YAlIn2N4 (space group P-42m)
functional: GGA-PBEsol
volume of the conventional unit cell (8 atoms): 116.7 Å³
volume per atom: 14.59 Å³

C₆H₈Br₄Hg₂N₂ (space group P1̄)
functional: HSE06+D3(BJ)
volume of the conventional unit cell: 334.3 Å³
number of atoms in the cell: 22

S₁₀Ta₄Ti (space group C2/m)
functional: r2SCAN+rVV10
volume of the conventional unit cell (30 atoms): 582.6 Å³

O₉Pb₃Ti₂Zr (space group P4mm)
functional: SevenNet-l3i5 (machine-learned potential)
volume of the conventional unit cell (Z = 1): 217.5 Å³
volume per atom: 14.50 Å³